Calculated properties

Within Boltzmann equation in r2SCAN, ZnAl$_2$GeN$_4$ [P$\bar{4}$2m] (temperature: 300, grain: 20) is found to have a direction-averaged lattice contribution to the thermal conductivity at 300 K from Boltzmann transport theory at the r2SCAN level of 87.52 W/m·K, a smallest principal value of the lattice thermal conductivity tensor at 300 K from the Boltzmann transport equation with r²SCAN of 75.62 W/m·K, a ratio of maximum to minimum directional lattice thermal conductivity at 300 K from the Boltzmann transport equation with the r2SCAN functional of 1.24, a mean relative spectral width of the phonon modes at 300 K from Boltzmann transport theory at the r²SCAN level of 0.38 %, an off-diagonal share of the lattice thermal conductivity at 300 K from r2SCAN Boltzmann transport of 0.17 % and a r²SCAN κ$_l$,avg at T = 300 K and grain size d = 20 nm of 12.4 W/m·K.